At the HSE06+D3 level, triclinic C6H14N4O4S2 (space group P-1, No. 2) shows a cell volume (Z = 1) of 307.0 Å³.
At the DFT (LDA) level, tetragonal LiNa2PSe4 (space group I-4, No. 82) shows a unit-cell volume of 373.8 Å³, a number of formula units Z of 2 and a volume per atom of 23.37 Å³.
At the r2SCAN+rVV10 level, monoclinic GaGeN2Sr3 (space group P21/m, No. 11) shows a unit-cell volume (Z = 2) of 316.3 Å³ and a volume per atom of 22.59 Å³.
According to rev-vdW-DF2, orthorhombic GeSe2Sn (space group Pmn21, No. 31) has a unit-cell volume of 202.5 Å³ and a number of formula units Z of 2.
According to PBE+U, monoclinic F10Mg2MnV (space group P21/c, No. 14) has a unit cell volume of 364.3 Å³, a number of atoms in the cell of 28 and a volume per atom of 13.01 Å³.
At the DFT-PBEsol level, AlB2-type TiB2 (space group P6/mmm) shows a unit cell volume of 25.11 Å³ and a number of atoms in the cell of 3.
According to MACE-MPA-0 (machine-learned potential), La6BiSe12 (space group R-3) has a volume of the unit cell (hexagonal axes) of 1781 Å³ and a number of atoms in the cell of 57.
According to DFT-PBEsol, monoclinic GeO8Si3 (space group C2, No. 5) has a volume of the conventional unit cell of 354.7 Å³ and a number of formula units Z of 2.
According to r2SCAN+rVV10, tetragonal CdHfZn (space group I4mm, No. 107) has a volume of the conventional unit cell of 109.9 Å³ and a number of atoms in the cell of 6.
At the PET-OMat-S+D3(BJ) (machine-learned potential) level, In3AlP3As (space group Cm) shows a volume of the unit cell of 395.6 Å³ and a number of atoms in the cell of 16.
At the PET-MAD-S 1.6 (machine-learned potential) level, trigonal CdCl6RhTl (space group P312, No. 149) shows a unit-cell volume of 258.9 Å³, a number of atoms in the cell of 9 and a volume per atom of 28.77 Å³.
At the DFT-PBEsol level, monoclinic Li4S4Sn (space group C2, No. 5) shows a unit cell volume (Z = 2) of 358.2 Å³.
At the DFT-HSE06 level, tetragonal AuGa3Sr (space group I4mm, No. 107) shows a unit-cell volume (10 atoms) of 213.6 Å³ and a volume per atom of 21.36 Å³.
At the DFT-PBEsol level, rhombohedral CaN2Zr (space group R-3m, No. 166) shows a cell volume V (hexagonal axes) of 155.9 Å³ and a number of formula units Z of 3.
At the DFT-r2SCAN level, CsCl-type CuSc shows a volume of the conventional unit cell (2 atoms) of 33.87 Å³ and a volume per atom of 16.93 Å³.
According to DFT-r2SCAN, trigonal La3O6Sm (space group P3m1, No. 156) has a volume of the unit cell (10 atoms) of 159.9 Å³.
At the r2SCAN+U+rVV10 level, rhombohedral Br6CsMo (space group R-3m, No. 166) shows a unit cell volume (hexagonal axes) of 794.9 Å³ and a number of atoms in the cell of 24.
At the MS1 level, Al4As3Sb (space group Pmm2) shows a unit-cell volume of 198.0 Å³ and a number of formula units Z of 1.
At the DFT-PBEsol level, orthorhombic FeMnNi3Pt3 (space group Pmmm, No. 47) shows a unit cell volume (8 atoms) of 101.4 Å³.
According to DFT-PBE, rhombohedral In2PSb (space group R3m, No. 160) has a cell volume (hexagonal axes) of 374.5 Å³ and a number of formula units Z of 3.
According to DFT-HSE06, cubic Ag4BiCu4Sb3 (space group P-43m, No. 215) has a unit-cell volume of 241.6 Å³ and a number of formula units Z of 1.
According to OFR2, Ti2BP (space group P63/mmc) has a unit cell volume (Z = 2) of 106.8 Å³ and a volume per atom of 13.35 Å³.
At the DFT-r2SCAN level, cubic AlGe14Si (space group F-43m, No. 216) shows a cell volume V of 1459 Å³ and a number of atoms in the cell of 64.
According to GFN1-xTB (tight binding), zinc-blende GaN (space group F-43m) has a cell volume (8 atoms) of 103.3 Å³.